First-principles data

compound, space group, method, result
MgMoO4, C2/c, r2SCAN+D3(BJ)-ATM, conventional cell volume (24 atoms) 268.7 Å³
KO4Cl, F-43m, PBE+D3, conventional cell volume (Z = 4) 427.9 Å³
RbLiCd3O4, Cm, r2SCAN, conventional cell volume 278.6 Å³; number of formula units Z 2
β-Nb2N, -, PBEsol, conventional cell volume 118.6 Å³; number of atoms in the cell 9
Co5CuAl4, P4/mmm, r2SCAN+rVV10, conventional cell volume 112.4 Å³; number of formula units Z 1; volume per atom 11.24 Å³
Co4GaGe3, R3, r2SCAN, conventional cell volume (hexagonal axes) 294.0 Å³; number of formula units Z 3
ordered TaGe0.25Si1.75, P4mm, MACE-MPA-0 (machine-learned potential), conventional cell volume (12 atoms) 177.6 Å³
ordered ZnSe0.5Te0.5, Pmn2_1, MACE-MPA-0 (machine-learned potential), conventional cell volume 212.9 Å³; number of atoms in the cell 8